First-principles data

Mg2ZnO3 (Cmc21, #36) was studied in r2SCAN, where its mean bond length at the Mg site for 4-fold coordination equals 1.967 Å.